Computed values

crystal; symmetry; method; Y RMS displacement per axis at 0 K [Å]; Cu RMS displacement per axis at 0 K [Å]; W RMS displacement per axis at 0 K [Å]; O RMS displacement per axis at 0 K [Å]
YCuW2O8; #13; r2SCAN; 0.039; 0.053; 0.029; 0.058